Computed values

* In₃AlAs₄(100) surface (P4̄3m, No. 215), outermost layer a half-occupied layer of In, subsurface 2 As, from the bulk band edges: HSE06 surface ionization energy 5.00 eV
* diamond(110) covered by HfNi₂Ga: r2SCAN with HSE06 band edges (remark: this method failed its lab check) electron barrier 4.32 eV, hole barrier 0.98 eV
* Ti₄Mn₂N (Fd3̄m, No. 227): r2SCAN bulk modulus 124 GPa
* Sr₂NF (Fd3̄m, No. 227), Li-on-Sr substitution, optimal growth conditions for forming the defect: r2SCAN with HSE06 band edges (remark: further charges may be stable) formation energy with Fermi level in mid gap 1.11 eV
* AgRh₂F₁₁ (I4/mcm, No. 140): r2SCAN magnetisation 0.23 T, spin polarisation at Fermi level -100 %
* Mg₃Ru₂(110) surface (P4₁32, No. 213), outermost layer 2 Mg, subsurface Mg, 2 Mg and 2 Ru and, on the other side, outermost layer Mg, subsurface 2 Mg and 2 Ru: r2SCAN mean surface energy 1.41 J/m², mean tensile surface stress averaged over directions 0.9 N/m
* Zr₂ON₂ (C2/m, No. 12): diffusion Monte Carlo on cohesion (with LDA's fixed nodes, against r2SCAN) correction by diffusion Monte Carlo to the cohesive energy 0.16 eV per atom
* C₄H₁₂N₁₂Na₂O₆ (C2/m, No. 12): r2SCAN+rVV10 field gradient Vzz (Na) 0.27 ×10²¹ V/m², field gradient's asymmetry (Na) 0.87, quadrupole coupling size (Na) 0.674 MHz, highest NQR line (Na) 0.377 MHz
* Ca₅Ni₃ (I4/mcm, No. 140): r2SCAN interband ε2 (3 eV) 8.2, interband ε2 (5 eV) 2.1
* Ba2Sm2Fe4O11 (Cmmm): r2SCAN+U hole mass (along c) 1.6 m_e, hole mass (along a) 1.7 m_e, hole mass (along b) 37 m_e
* TlC4O2F2 (P-1): r2SCAN electrons per atom (filled shells, Tl 6s) 1.9, band centre from the valence band top (filled shells, Tl 6s) -2.52 eV, electrons per atom (filled shells, Tl 6p) 0.5, band centre from the valence band top (filled shells, Tl 6p) -3.65 eV, electrons per atom (filled shells, C 2p) 2.2, band centre from the valence band top (filled shells, C 2p) -5.60 eV
* Zr₁₃Fe₂ (P1̄, No. 2): r2SCAN elastic constant (C24) -1.9 GPa, elastic constant (C25) 3.6 GPa, elastic constant (C26) 2.8 GPa, elastic constant (C34) 2.3 GPa, elastic constant (C35) -1.4 GPa, elastic constant (C36) 3.9 GPa